crystal  space group  theory  total spin magnetization with SOC [μB per formula unit]
intermetallic Sr3Ca2Bi3  P63/mcm, No. 193  r2SCAN+rVV10  0.96
intermetallic La4AuIn3  P4/mmm, No. 123  r²SCAN  0.00
intermetallic Hf5Mn4Zn  P4/mmm, No. 123  r²SCAN  5.49
Au2BaSbSe4  I222, No. 23  r2SCAN+rVV10  0.22